| crystal | symmetry | theory | result |
|---|---|---|---|
| BaCdSi | Imma | r2SCAN+rVV10 | net magnetization 0.00 Bohr magnetons per atom |
| YTh<sub>2</sub>HO<sub>5</sub> | P3m1 | DFT-r2SCAN | shear modulus 86 GPa; E 221 GPa |